Simulation summary

[optB86b-vdW] UReB3 (P6_3/mmc): cell volume = 113.3 Å³, number of formula units Z = 2